First-principles data

Cd₅MgTe₅S in Cm was studied in r²SCAN, where its mean distance from the Cd site to its 6 nearest neighbours equals 3.045 Å.